monoclinic Ca$_{2}$AlVO$_{5}$ (space group Cm), at 300 kelvin
functional: r²SCAN+U
upper cut-off frequency enclosing 50% of the integrated spectral thermal conductivity κ(ω): 79 cm-1
upper cut-off frequency enclosing 90% of the integrated spectral thermal conductivity κ(ω): 401 cm-1

HoMoO4F (space group P21/c), at 300 K
functional: r²SCAN
upper cut-off frequency enclosing 50% of the integrated spectral thermal conductivity κ(ω): 44 cm-1
upper cut-off frequency enclosing 90% of the integrated spectral thermal conductivity κ(ω): 212 cm-1